First-principles data

formula & space group & system & functional & result \\
\hline
SrAl$_{2}$S$_{4}$ & Fddd & (010) facet, a half layer of Sr termination above S, from the bulk band edges & r2SCAN & valence band maximum below the vacuum level 6.24 eV \\
C13H13FO4S & P-1 & - & r2SCAN+rVV10 & hole effective mass at 4 degrees from the crystallographic a direction 3.1 m₀; m$_{h}$* (8° from c) 14 m₀ \\